Simulation summary

r²SCAN run on In3O3N in Ima2 finished: sunlight absorbed by an opaque piece = 84 %, daylight through a 10 nm film = 85 %, width of hyperbolic range = 0.00 eV, mean interband ε2 from 800 to 2500 nm = 0.77
r²SCAN run on stannite Cu2HgSe4Sn in #121 finished: sunlight absorbed by an opaque piece = 68 %, daylight through a 10 nm film = 53 %, width of hyperbolic range = 0.00 eV, mean interband ε2 from 800 to 2500 nm = 7.3
r²SCAN run on LaRhSi in P4/nmm finished: sunlight absorbed by an opaque piece = 47 %, daylight through a 10 nm film = 29 %, width of hyperbolic range = 0.00 eV, mean interband ε2 from 800 to 2500 nm = 35
r²SCAN run on NbCoAl in P-62m finished: sunlight absorbed by an opaque piece = 42 %, daylight through a 10 nm film = 14 %, width of hyperbolic range = 0.00 eV, mean interband ε2 from 800 to 2500 nm = 30
r²SCAN+rVV10 run on wurtzite BiIn finished: sunlight absorbed by an opaque piece = 54 %, daylight through a 10 nm film = 20 %, width of hyperbolic range = 0.00 eV, mean interband ε2 from 800 to 2500 nm = 7.7
r²SCAN run on Sr4InBi in Pmmn finished: sunlight absorbed by an opaque piece = 54 %, daylight through a 10 nm film = 38 %, width of hyperbolic range = 0.00 eV, mean interband ε2 from 800 to 2500 nm = 18
r²SCAN run on NY3Zn in #62 finished: sunlight absorbed by an opaque piece = 53 %, daylight through a 10 nm film = 32 %, width of hyperbolic range = 0.00 eV, mean interband ε2 from 800 to 2500 nm = 22
r²SCAN+U+rVV10 run on Co3TeO8 in R-3m finished: sunlight absorbed by an opaque piece = 81 %, daylight through a 10 nm film = 87 %, width of hyperbolic range = 0.00 eV, mean interband ε2 from 800 to 2500 nm = 2.0
r²SCAN+rVV10 run on InRaSb in #62 finished: sunlight absorbed by an opaque piece = 57 %, daylight through a 10 nm film = 26 %, width of hyperbolic range = 0.00 eV, mean interband ε2 from 800 to 2500 nm = 9.3